Computed values

formula; symmetry; system; method; remark; result
CaLu2O4; Cmcm; -; r²SCAN; doubtful; harmonic mean of the directional hole effective masses 1.391 m₀
Fm-3m Pt(111) on I41/a CaWO4(101); -; -; r2SCAN+rVV10; -; "shortest distance across the interface 2.15 Å; dipole-induced potential shift at the interface 1.72 eV"
YPd5Sb; P4/mmm; -; r²SCAN; -; density of states within about 0.2 eV of the Fermi energy 0.245 states/eV per atom
CrNi5Pd2; I4/mmm; -; r²SCAN; -; "nearest-neighbour Cr–Ni distance 2.48 Å; distance between nearest nickel atoms 2.48 Å; distance between nearest palladium atoms 2.58 Å"
ordered Sr0.25Ca0.75S; Cmmm; p-type carriers; r2SCAN + SOC; -; "Seebeck coefficient S at T = 600 K and doping concentration 1e+18 cm⁻³ 649 μV K⁻¹; Seebeck coefficient S at T = 600 K and doping concentration 1e+19 cm⁻³ 452 μV K⁻¹; Seebeck coefficient S at T = 600 K and doping concentration 1e+20 cm⁻³ 263 μV K⁻¹; Seebeck coefficient S at T = 600 K and doping concentration 1e+21 cm⁻³ 112 μV K⁻¹"
SrHfO3; Cmcm; holes; r2SCAN + SOC; -; "Seebeck coefficient S at room temperature and doping concentration 1e+18 cm⁻³ 708 μV K⁻¹; Seebeck coefficient S at room temperature and doping concentration 1e+19 cm⁻³ 510 μV K⁻¹; Seebeck coefficient S at room temperature and doping concentration 1e+20 cm⁻³ 316 μV K⁻¹; Seebeck coefficient S at room temperature and doping concentration 1e+21 cm⁻³ 150 μV K⁻¹"
ordered Ga0.2Al0.8P; Imm2; C_P, Wyckoff 4d, x = 0, y = 0.3, z = 0.75, most favourable chemical potentials for this defect; r2SCAN with HSE06 band edges; -; "E_form at the VBM (q = 0) 2.19 eV; E_form at the VBM (q = -1) 2.27 eV"
a-Y–Si–B–Al–O (13.2 at.% Y, 11.3 at.% Si, 7.5 at.% B, 5.7 at.% Al and 62.3 at.% O); -; -; r2SCAN+rVV10; "a learned potential made the glass; this method failed its lab check; its conductivities tend to be low"; "k_AF (T = 100 K) 0.404 W m-1 K-1; k_AF (T = 150 K) 0.540 W m-1 K-1; k_AF (T = 200 K) 0.630 W m-1 K-1; k_AF (T = 250 K) 0.693 W m-1 K-1; k_AF (T = 400 K) 0.797 W m-1 K-1; k_AF (T = 500 K) 0.832 W m-1 K-1"
Li6HfTi2N6; P-3; -; r²SCAN; -; "hole eff. mass (ab plane) 0.50 m₀; m*_h,∥c 6.1 m₀"
VCr2Ru5; Fmm2; -; r²SCAN; -; "elastic modulus c44 91.1 GPa; elastic modulus c55 116 GPa; elastic modulus c66 117 GPa"
Ti3Pd4Al; Pmma; -; r²SCAN; -; "electric field gradient V_zz at Al 0.41 ×10²¹ V/m²; asymmetry parameter of the electric field gradient at Al 0.92; magnitude of e²qQ/h at the Al site 1.44 MHz; max. NQR freq. (Al) 0.385 MHz"
Ge/Zn0.5Mg0.5S0.5Se0.5 heterojunction on GaAs(110); -; -; HSE06 + SOC; -; "hole barrier from Ge into Zn0.5Mg0.5S0.5Se0.5 2.30 eV; computed E_g(Ge) 0.711 eV; computed E_g(Zn0.5Mg0.5S0.5Se0.5) 3.23 eV"
SiTe3; Pnma; -; r2SCAN+rVV10; -; "electric field gradient V_zz at Si 0.58 ×10²¹ V/m²; asymmetry parameter of the electric field gradient at Si 0.31"
HfZrPd; P4/mmm; -; r²SCAN; -; heat of formation -0.50 eV per atom
Ba3Pd6Sb2As; P-3m1; -; r2SCAN+rVV10; -; "imaginary dielectric function ε_2 (interband only) at 3 eV 9.4; imaginary dielectric function ε_2 (interband only) at 5 eV 5.4"
SrNpTaO6; P-31c; -; r2SCAN shifted to the HSE06 gap; -; "refractive index at 589 nm (E ⊥ c) 2.12; n_c(589 nm) 1.83"
Ni4B3; C2/c; dilute P impurity; r²SCAN; "it replaces B; with a chemical potential of -0.23 eV for the replaced atom"; heat of solution with respect to the pure elemental solute 0.22 eV
NdPd2Sn2; I4/mmm; in the NdPd2Ge2 lattice; GGA-PBEsol; -; magnetic moment 0.69 μB per atom
ordered SnSe0.5S1.5; Cm; T = 300 K; r2SCAN+rVV10; -; "median v_g (heat carriers, highest-κ direction) 2.5 km/s; median lifetime of phonons carrying heat along the best-conducting direction 18 ps"
C15H12ClN3O5; P21; -; r2SCAN+rVV10; -; "E_hull 358 meV per atom; atomisation energy per atom 5.02 eV per atom; theoretical density 1.65 g/cm^3"
La2MgO2Se2; P42/nmc; -; r2SCAN+rVV10; -; heat of formation -2.88 eV per atom
chromium(III) tantalate (CrTaO4); Pbcn; -; r2SCAN+U; -; magnetic moment 0.00 μB per atom
In2GeTe6; C2/c; -; r2SCAN+rVV10 shifted to the HSE06 gap; -; "refractive index n along [010] at λ = 589 nm 3.56; RI at 589 nm (close to the ab-plane normal) 3.78; refractive index at 589 nm in a direction 3° from the a axis 4.64"
Cs2NaInCl4; P2/m; -; r2SCANh; -; computed direct band gap 3.950 eV